formula & symmetry & functional & result \\
\hline
MgCrVS$_4$ & Imma & r2SCAN & average second-order on-site IFC of Mg atoms 112 N/m; average second-order on-site IFC of Cr atoms 185 N/m; average second-order on-site IFC of V atoms 138 N/m; average second-order on-site IFC of S atoms 138 N/m \\
MgSnTeO$_6$ & P$\bar{3}$1c & r2SCAN & average second-order on-site IFC of Mg atoms 210 N/m; average second-order on-site IFC of Sn atoms 348 N/m; average second-order on-site IFC of Te atoms 753 N/m; average second-order on-site IFC of O atoms 247 N/m \\
C$_{12}$H$_8$FeMoN$_2$O$_4$ & P2$_1$/m & r²SCAN+rVV10 & average second-order on-site IFC of N atoms 622 N/m; average second-order on-site IFC of H atoms 228 N/m; average second-order on-site IFC of Fe atoms 195 N/m; average second-order on-site IFC of Mo atoms 934 N/m; average second-order on-site IFC of C atoms 792 N/m; average second-order on-site IFC of O atoms 241 N/m \\
FeAs$_3$O$_9$ & Cc & r²SCAN+U & average second-order on-site IFC of Fe atoms 238 N/m; average second-order on-site IFC of As atoms 760 N/m; average second-order on-site IFC of O atoms 287 N/m \\